Calculated properties

[GGA-PBEsol] IrSnSe (space group P21/c): volume of the conventional unit cell (Z = 4) = 240.2 Å³
[GGA-PBEsol] Zr2Si2CGe3 (space group Cmm2): volume of the conventional unit cell (Z = 2) = 293.3 Å³